Calculated properties

r²SCAN+rVV10 predicts that a-Ge-Se-Te-S (28 at.% Se, 21 at.% Te and 19 at.% S, balance Ge) (remark: a learned potential made the glass) has a harmonic specific heat at 100 K of 0.209 kJ/(kg K), a harmonic specific heat at 150 K of 0.253 kJ/(kg K), a harmonic specific heat at 200 K of 0.277 kJ/(kg K), a harmonic specific heat at 250 K of 0.290 kJ/(kg K), a harmonic specific heat at room temperature of 0.298 kJ/(kg K) and a harmonic specific heat at 400 K of 0.307 kJ/(kg K).
r²SCAN+rVV10 predicts that a-Si-Te-Sn (39 at.% Te and 15 at.% Sn, balance Si) (remark: a learned potential made the glass) has a harmonic specific heat at 500 K of 0.298 kJ/(kg K) and a harmonic specific heat at 600 K of 0.301 kJ/(kg K).
r²SCAN+rVV10 predicts that amorphous Si oxynitride with 25% N (remark: a learned potential made the glass; the cells have voids) has a harmonic specific heat at 100 K of 0.228 kJ/(kg K), a harmonic specific heat at 150 K of 0.378 kJ/(kg K), a harmonic specific heat at 200 K of 0.510 kJ/(kg K), a harmonic specific heat at 250 K of 0.623 kJ/(kg K), a harmonic specific heat at room temperature of 0.719 kJ/(kg K) and a harmonic specific heat at 400 K of 0.866 kJ/(kg K).
r²SCAN+rVV10 predicts that a-Hf30.5Ba11.3O29.7N28.5 (remark: a learned potential made the glass) has a harmonic specific heat at 100 K of 0.124 kJ/(kg K), a harmonic specific heat at 150 K of 0.170 kJ/(kg K), a harmonic specific heat at 200 K of 0.205 kJ/(kg K), a harmonic specific heat at 250 K of 0.231 kJ/(kg K), a harmonic specific heat at room temperature of 0.250 kJ/(kg K) and a harmonic specific heat at 400 K of 0.274 kJ/(kg K).
r²SCAN+rVV10 gives a-Ta-Hf-O (cation ratio Ta:Hf = 91:9) (remark: a learned potential made the glass) a harmonic specific heat at 500 K of 0.344 kJ/(kg K) and a harmonic specific heat at 600 K of 0.357 kJ/(kg K).
r²SCAN+rVV10 predicts that amorphous silicon strontium oxide (Si0.6Sr0.4O1.6) (remark: a learned potential made the glass) has a harmonic specific heat at 100 K of 0.250 kJ/(kg K), a harmonic specific heat at 150 K of 0.358 kJ/(kg K), a harmonic specific heat at 200 K of 0.442 kJ/(kg K), a harmonic specific heat at 250 K of 0.509 kJ/(kg K), a harmonic specific heat at room temperature of 0.564 kJ/(kg K) and a harmonic specific heat at 400 K of 0.643 kJ/(kg K).
r²SCAN+rVV10 predicts that amorphous zinc gallium germanium oxide (Zn0.66Ga0.17Ge0.17O1.255) (remark: a learned potential made the glass) has a harmonic specific heat at 500 K of 0.578 kJ/(kg K) and a harmonic specific heat at 600 K of 0.596 kJ/(kg K).
r²SCAN+rVV10 gives amorphous H37B36Si27 at 2.069 g/cm³ (remark: a learned potential made the glass) a harmonic specific heat at 500 K of 1.42 kJ/(kg K) and a harmonic specific heat at 600 K of 1.54 kJ/(kg K).
r²SCAN+rVV10 predicts that a-(Ta0.55Nb0.45)2O5 (remark: a learned potential made the glass; the cells have voids) has a harmonic specific heat at 100 K of 0.154 kJ/(kg K), a harmonic specific heat at 150 K of 0.226 kJ/(kg K), a harmonic specific heat at 200 K of 0.282 kJ/(kg K), a harmonic specific heat at 250 K of 0.324 kJ/(kg K), a harmonic specific heat at room temperature of 0.356 kJ/(kg K) and a harmonic specific heat at 400 K of 0.398 kJ/(kg K).
r²SCAN+rVV10 predicts that a-GeTe6Se3 (remark: a learned potential made the glass) has a harmonic specific heat at 100 K of 0.183 kJ/(kg K), a harmonic specific heat at 150 K of 0.206 kJ/(kg K), a harmonic specific heat at 200 K of 0.216 kJ/(kg K), a harmonic specific heat at 250 K of 0.221 kJ/(kg K), a harmonic specific heat at room temperature of 0.224 kJ/(kg K) and a harmonic specific heat at 400 K of 0.228 kJ/(kg K).
r²SCAN+rVV10 gives a-H-Si-N-O (30 at.% Si, 17 at.% N and 10 at.% O, balance H, density 2.040 g/cm³) (remark: a learned potential made the glass) a harmonic specific heat at 100 K of 0.295 kJ/(kg K), a harmonic specific heat at 150 K of 0.461 kJ/(kg K), a harmonic specific heat at 200 K of 0.618 kJ/(kg K), a harmonic specific heat at 250 K of 0.768 kJ/(kg K), a harmonic specific heat at room temperature of 0.903 kJ/(kg K) and a harmonic specific heat at 400 K of 1.12 kJ/(kg K).
r²SCAN+rVV10 predicts that amorphous Hf31Zr29La21Ti19 oxide (remark: a learned potential made the glass) has a harmonic specific heat at 500 K of 0.431 kJ/(kg K) and a harmonic specific heat at 600 K of 0.445 kJ/(kg K).
r²SCAN+rVV10 gives amorphous hafnium niobium oxide (Hf0.66Nb0.34O2.17) (remark: a learned potential made the glass) a harmonic specific heat at 500 K of 0.381 kJ/(kg K) and a harmonic specific heat at 600 K of 0.394 kJ/(kg K).
r²SCAN+rVV10 gives amorphous hafnium titanium lanthanum oxide (Hf0.74Ti0.14La0.12O1.94) (remark: a learned potential made the glass) a harmonic specific heat at 500 K of 0.353 kJ/(kg K) and a harmonic specific heat at 600 K of 0.364 kJ/(kg K).
r²SCAN+rVV10 predicts that a-S-Te-Ge (33 at.% Te and 17 at.% Ge, balance S) (remark: a learned potential made the glass) has a harmonic specific heat at 500 K of 0.342 kJ/(kg K) and a harmonic specific heat at 600 K of 0.346 kJ/(kg K).
r²SCAN+rVV10 predicts that a-Te-Ag (14 at.% Ag, balance Te) (remark: a learned potential made the glass) has a harmonic specific heat at 100 K of 0.174 kJ/(kg K), a harmonic specific heat at 150 K of 0.187 kJ/(kg K), a harmonic specific heat at 200 K of 0.192 kJ/(kg K), a harmonic specific heat at 250 K of 0.195 kJ/(kg K), a harmonic specific heat at room temperature of 0.196 kJ/(kg K) and a harmonic specific heat at 400 K of 0.198 kJ/(kg K).
r²SCAN+rVV10 predicts that amorphous Sb28Ge10Se42S20 (remark: a learned potential made the glass) has a harmonic specific heat at 500 K of 0.302 kJ/(kg K) and a harmonic specific heat at 600 K of 0.304 kJ/(kg K).
r²SCAN+rVV10 predicts that a-Si39.3Mg3O10.4N47.4 (remark: a learned potential made the glass) has a harmonic specific heat at 500 K of 0.964 kJ/(kg K) and a harmonic specific heat at 600 K of 1.03 kJ/(kg K).
r²SCAN+rVV10 gives a-Se-Te-As (33 at.% Te and 29 at.% As, balance Se) (remark: a learned potential made the glass) a harmonic specific heat at 100 K of 0.201 kJ/(kg K), a harmonic specific heat at 150 K of 0.231 kJ/(kg K), a harmonic specific heat at 200 K of 0.244 kJ/(kg K), a harmonic specific heat at 250 K of 0.252 kJ/(kg K), a harmonic specific heat at room temperature of 0.256 kJ/(kg K) and a harmonic specific heat at 400 K of 0.260 kJ/(kg K).
DFT (r2SCAN) gives Co-Fe-B amorphous alloy (29 at.% Fe and 26 at.% B, balance Co) (remark: a learned potential made the glass) a harmonic specific heat at 100 K of 0.224 kJ/(kg K), a harmonic specific heat at 150 K of 0.327 kJ/(kg K), a harmonic specific heat at 200 K of 0.392 kJ/(kg K), a harmonic specific heat at 250 K of 0.434 kJ/(kg K), a harmonic specific heat at room temperature of 0.463 kJ/(kg K) and a harmonic specific heat at 400 K of 0.496 kJ/(kg K).
DFT (r2SCAN) gives Fe-B-Ta amorphous alloy (21 at.% B and 8 at.% Ta, balance Fe) (remark: a learned potential made the glass) a harmonic specific heat at 500 K of 0.413 kJ/(kg K) and a harmonic specific heat at 600 K of 0.420 kJ/(kg K).
DFT (r2SCAN) gives Co-B-Ta amorphous alloy (20 at.% B and 5 at.% Ta, balance Co) (remark: a learned potential made the glass) a harmonic specific heat at 500 K of 0.425 kJ/(kg K) and a harmonic specific heat at 600 K of 0.432 kJ/(kg K).
r²SCAN+rVV10 predicts that amorphous silicon lanthanum oxide (Si0.63La0.37O1.815) (remark: a learned potential made the glass) has a harmonic specific heat at 500 K of 0.594 kJ/(kg K) and a harmonic specific heat at 600 K of 0.624 kJ/(kg K).
r²SCAN+rVV10 predicts that a-Ge-S-Te (40 at.% S and 14 at.% Te, balance Ge) (remark: a learned potential made the glass) has a harmonic specific heat at 500 K of 0.378 kJ/(kg K) and a harmonic specific heat at 600 K of 0.381 kJ/(kg K).